When trigonal VYKCl6 (P-31c) is calculated with r2SCAN+U+rVV10, the d_NN(V–Cl) is 2.51 Å, the d_NN(Y–Cl) is 2.64 Å and the d_NN(K–Cl) is 3.07 Å. We ran PBEsol on MoSi2-type AlAu2 (I4/mmm) and found that its c33 is 220.4 GPa, its c44 is 47.69 GPa, its isotropic Poisson ratio (VRH) is 0.405, its polycrystalline longitudinal sound velocity is 3.682 km s⁻¹, its shear sound speed (polycrystalline) is 1.469 km s⁻¹ and its Θ_D (elastic) is 196.0 K. When rock-salt SrO (Fm-3m) is calculated with HSE06, the theoretical smallest direct band-gap energy E_g,dir is 4.89 eV. As measured, it has a smallest direct gap of 5.79 eV (NaCl structure, 2 K, at X). We ran WC on MgPdGa (I4mm) and found that its lowest ω_opt(Γ) (< 0 if imaginary) is 133.3 cm⁻¹. We ran r2SCAN on orthorhombic PtRhNiHf (Pmmm) and found that its Pt 5d orbital occupancy per atom is 8.9 and its DOS-weighted average of E − E_F over occupied Pt 5d states is -3.93 eV. We ran HSE06 on rhombohedral AlAg2NaCl6 (R3) (+1.6% biaxial strain parallel to (10-10)) and found that its theoretical band gap E_g is 4.31 eV. We ran HSE06 on tetragonal VSnSbO6 (P4_2nm) and found that its maximum magnitude of the atomic-sphere moment μ(V) is 1.54 Bohr magnetons. We ran r2SCAN on a CsCl-type AgLi(111) slab (Pm-3m) and found that its work function φ is 3.40 eV. We ran r2SCAN with HSE06 band edges on a Na atom occupying a Sr lattice site in monoclinic SrSeO3 (P2_1/m) (remark: further charges may be stable) and found that its zero-phonon line energy E_ZPL for capture of an electron by the defect with charge 0 is 4.32 eV, its reorganisation energy λ for electron capture by a centre of charge 0 is 1.48 eV, its mean energy of the phonons coupled to electron capture by a center of charge 0 is 51 meV, its Huang–Rhys factor (lower bound) for electron capture in the 0 charge state is 29.0, its classical electron capture barrier for charge state 0 is 1.37 eV and its photoluminescence peak energy for radiative recombination of a conduction-band electron with the defect in charge state 0 is 2.84 eV. We ran r2SCAN on orthorhombic PdMgCsF6 (Imma) and found that its mean Bader atomic volume of cesium is 38.4 Å3, its mean Bader atomic volume of magnesium is 4.4 Å3, its mean Bader atomic volume of palladium is 12.2 Å3 and its mean Bader atomic volume of fluorine is 14.9 Å3. When monoclinic Ga3Co2Sr3 (C2/m) is calculated with r2SCAN, the Sr 4d PDOS at E_F (states/eV/Sr atom) is 0.32, the Co 3d PDOS at E_F (states/eV/Co atom) is 1.00, the Ga 4s PDOS at E_F (states/eV/Ga atom) is 0.046 and the Ga 4p PDOS at E_F (states/eV/Ga atom) is 0.56. We ran r2SCAN on tetragonal SmAsSe (P4/nmm) and found that its As–As nearest-neighbor distance is 2.80 Å and its d_NN(Sm–Se) is 2.93 Å. When monoclinic Th2YCs3S6 (C2/m) is calculated with r2SCAN+rVV10, the atomic volume is 29.5 Å^3/atom. When orthorhombic Ni6ZrSc5 (Cmmm) is calculated with r2SCAN, the bare conduction-electron plasma energy E_p is 5.56 eV, the lowest principal unscreened plasma frequency is 5.33 eV, the first (lowest) plasmon energy is 13.40 eV, the α_s (opaque sample) is 42 %, the visible light transmittance of a 10 nm film is 43 % and the hyperbolic window width is 0.00 eV. We ran revTPSS on GaAl4AsSb4 (Imm2) (at 4 GPa) and found that its directionally averaged hole effective mass (harmonic mean) is 0.195 mₑ. We ran r2SCAN on monoclinic HoPrRb2O4 (P2/m) and found that its electron DOS effective mass is 0.63 mₑ, its effective density of states for electrons at T = 300 K is 1.3e+19 cm^-3 and its splitting between the lowest and second-lowest conduction bands is 0.23 eV.